Calculated properties

Within r2SCAN+rVV10, P42/mnm RuO2(110) on P21/c Co2Al9(001) is found to have a work of separation W_sep of 3.66 J/m², a d_min (film–substrate) of 1.80 Å and a contact potential difference Φ(RuO2) − Φ(Co2Al9) of 1.09 eV. Within v2-sregTM, orthorhombic PtSi4 in Ccce (external pressure of 7.5 GPa) is found to have a density of states N(E) averaged over approximately EF ± 0.2 eV of 0.107 states/eV per atom.